* Hf₂CoCu (Fm3̄m, cubic): r2SCAN ε′(633 nm) 1.1, dielectric loss factor ε″ at 633 nm wavelength 19
* Sc₅Pd₂Bi (I4/mcm, tetragonal): r2SCAN ε′(633 nm) -1.7, dielectric loss factor ε″ at 633 nm wavelength 11